r2SCAN with the coupling to phonons run on Zr2Si (I4/mcm) finished: Sommerfeld coefficient γ in r2SCAN, with any correction for spin-orbit coupling = 3.77 mJ/(mol K²)
r2SCAN with HSE06 band edges run on gallium monoarsenide, hydrogen atom occupying an arsenic lattice site finished: zero phonon line (electron capture at charge +2) = 0.77 eV, mean phonon energy (electron capture at charge +2) = 19 meV
r2SCAN meta-GGA run on CdBe2Se3 (Fdd2, #43) finished: rms displacement along one axis at 298 K (Cd) = 0.112 Å, rms displacement along one axis at 298 K (Be) = 0.102 Å, rms displacement along one axis at 298 K (Se) = 0.089 Å
r2SCAN meta-GGA run on CdGa2SnP4 (P-42m, #111) finished: formation energy = -0.31 eV/atom
r2SCAN+U run on orthorhombic perovskite terbium cobaltate finished: highest mode slope = 5.6 cm-1/GPa, highest mode Gruneisen parameter = 1.80, least Gruneisen parameter of modes from 50 cm-1 = 0.2, bulk modulus = 220 GPa
r2SCAN meta-GGA run on BaIrSn2 (Cmcm, #63) finished: colour CIELAB (L*) = 69, colour CIELAB (a*) = 3, colour CIELAB (b*) = 1, colour CIELAB (C*) = 3
r2SCAN+rVV10 with HSE06 band edges run on MgCdZn2Te4 (I-42m, #121), tellurium vacancy defect finished: transition level above valence band (+2/0) = 0.86 eV, transition level below conduction band (+2/0) = 1.38 eV, transition level above valence band (0/-2) = 1.84 eV, transition level below conduction band (0/-2) = 0.40 eV
r2SCAN meta-GGA run on SrS4O13 (C2/c, #15) finished: rms displacement along one axis at 0 K (Sr) = 0.047 Å, rms displacement along one axis at 0 K (S) = 0.049 Å, rms displacement along one axis at 0 K (O) = 0.069 Å
HSE06 hybrid DFT run on orthorhombic indium(III) tungstate, +1.5% biaxial strain in the (001) plane finished: computed band gap = 6.12 eV
r2SCAN+rVV10 run on SrAu2Te2 (I4_1/amd, #141) finished: energy above hull = 125 meV/atom, cohesive energy = 3.64 eV/atom, density = 7.82 g/cm³, formation energy with spin-orbit coupling = -0.694 eV/atom
r2SCAN meta-GGA run on ScRh6Ga5 (Cmmm, #65) finished: formation energy = -0.84 eV/atom
r2SCAN meta-GGA run on LaAl3(BO3)4 (R32) finished: rms displacement at 298 K (La, c) = 0.075 Å, rms displacement at 298 K (La, perpendicular to c) = 0.071 Å, rms displacement at 298 K (Al, c) = 0.063 Å, rms displacement at 298 K (Al, perpendicular to c) = 0.059 Å, rms displacement at 298 K (B, c) = 0.072 Å, rms displacement at 298 K (B, perpendicular to c) = 0.060 Å
DFT (PBEsol) run on CdHgZn2Te4 (Cm), -1% uniaxial strain along [100] finished: energy relative to the unstrained cell = 0.592 meV/atom, uniaxial stress, positive in tension = -0.612 GPa
r2SCAN meta-GGA run on Ba2Ni9B6 (R-3c, #167) finished: interband ε2 (3 eV) = 9.8, interband ε2 (5 eV) = 6.4
r2SCAN+rVV10 run on AgAuS2 (C2/m, #12) finished: elastic constant (C46) = 4.7 GPa
r2SCAN meta-GGA run on La4CuSn8 (Pmm2, #25), tin-119 Mössbauer spectra finished: mean isomer shift against CaSnO3 or SnO2 = 2.13 mm/s